HSE06 gives a neutral zirconium antisite on the aluminum site in AlZr₂C (R3̄m) (28-atom cell) a DOS near E_F (about ±0.4 eV) of 0.398 states/eV per atom.
PBEsol gives Li substituting for Pt in L12 Pt3Ag (Pm-3m) (1 in 24) a DOS near E_F (about ±0.4 eV) of 0.879 states/eV per atom.
r²SCAN+SOC predicts that tantalum-site titanium in AuIr₂Ta₂ (P4/mbm) (12.5% Ti) has a DOS near E_F (about ±0.4 eV) of 0.538 states/eV per atom.
AM05 gives GaAlV₆ (Pm3̄) (1 + 1 superlattice) a DOS near E_F (about ±0.4 eV) of 1.474 states/eV per atom and a highest spin magnetic moment among all atomic sites of 0.000 μ_B.
r²SCAN gives PtNi₃Rh₄Ge₄ (P4̄3m) a DOS near E_F (about ±0.4 eV) of 0.439 states/eV per atom.
LDA predicts that a neutral Cu-on-Zr antisite in Zr4NiCu (P4/mcc) (24-atom cell) has a DOS near E_F (about ±0.4 eV) of 1.160 states/eV per atom.
vdW-DF3-opt1 gives Hg substituting for In in Mg2La3In (C2/m) (1 in 4) a DOS near E_F (about ±0.4 eV) of 1.030 states/eV per atom.
r²SCAN gives VNb₃As₄Te₄ (C2) (at 4 GPa) a DOS near E_F (about ±0.4 eV) of 0.475 states/eV per atom, a spin polarization around the Fermi energy of 28.49 % and a highest spin magnetic moment among all atomic sites of 1.937 μ_B.
HSE06 predicts that SnAgSiSe₄ (C2) has a DOS near E_F (about ±0.4 eV) of 0.353 states/eV per atom.
PBEsol gives CuFeGe₄ (Fmmm) a DOS near E_F (about ±0.4 eV) of 0.383 states/eV per atom.
LDA predicts that Cu₂FeSr₃O₆ (C2/m) (on the lattice of Ca3FeCu2O6) has a DOS near E_F (about ±0.4 eV) of 0.288 states/eV per atom, a spin polarization around the Fermi energy of -55.55 % and a highest spin magnetic moment among all atomic sites of 2.518 μ_B.
r²SCAN+SOC gives La6AuGa (C2/m) a DOS near E_F (about ±0.4 eV) of 0.969 states/eV per atom.
AM05 gives GaRu₃Ti₂ (P4/mmm) (remark: doubtful) a DOS near E_F (about ±0.4 eV) of 0.456 states/eV per atom.
HSE12 predicts that a neutral tungsten-site vacancy in Co₅RuWNb (Pmm2) (32-atom cell) has a DOS near E_F (about ±0.4 eV) of 0.363 states/eV per atom.
SOGGA gives a neutral manganese antisite on the bismuth site in BiPd₅Mn (P4/mmm) (28-atom cell) a DOS near E_F (about ±0.4 eV) of 0.606 states/eV per atom, a spin polarization around the Fermi energy of 18.18 %, a total spin moment m_s of the cell of 22.07 μ_B and a highest spin magnetic moment among all atomic sites of 4.075 μ_B.
r²SCAN gives Ag₈Ba₃ (Immm) a DOS near E_F (about ±0.4 eV) of 0.363 states/eV per atom.
vdW-DF-C09 gives Co₃Ru₂Si₁₀ (R3̄m) (at 5 GPa) a DOS near E_F (about ±0.4 eV) of 0.378 states/eV per atom.
PBEsol gives a neutral calcium antisite on the barium site in Sn₄Au₃CaBa₂ (P4̄m2) (30-atom cell) a DOS near E_F (about ±0.4 eV) of 0.501 states/eV per atom.
r²SCAN+D3(BJ) predicts that sulfur-site bromine (site 3 of 7) in Mo₃TaS₇Se (P3m1) (1 in 28) has a DOS near E_F (about ±0.4 eV) of 0.119 states/eV per atom.
OFR2 predicts that Co₃SrBaO₅ (Imm2) has a DOS near E_F (about ±0.4 eV) of 0.647 states/eV per atom, a spin polarization around the Fermi energy of -56.65 % and a highest spin magnetic moment among all atomic sites of 2.240 μ_B.
r²SCAN+SOC predicts that a neutral gallium-site vacancy (5-fold site) in Ga₉Pt₂Ca₃ (C2/m) (28-atom cell) has a DOS near E_F (about ±0.4 eV) of 0.323 states/eV per atom.
PBEsol gives Ti₄CuMg₃N₈ (P1) (on the lattice of Mg3CdTi4N8) a DOS near E_F (about ±0.4 eV) of 0.321 states/eV per atom.
HSE06 predicts that TlPdYb (P31m) has a DOS near E_F (about ±0.4 eV) of 0.407 states/eV per atom.
PBEsol predicts that NiMnBaAs₂ (I4̄m2) (spins 120° spiral) has a DOS near E_F (about ±0.4 eV) of 0.785 states/eV per atom and a highest spin magnetic moment among all atomic sites of 2.702 μ_B.